| Formula | Space group | Functional | Bulk over shear modulus | Longitudinal sound speed [km/s] | Transverse sound speed [km/s] | Mean sound speed [km/s] | Debye temperature [K] | Minimum lattice thermal conductivity [W/(m K)] |
|---|---|---|---|---|---|---|---|---|
| IrO6ScY | #163 | r2SCAN meta-GGA | 2.27 | 6.31 | 3.32 | 3.72 | 474 | 1.3 |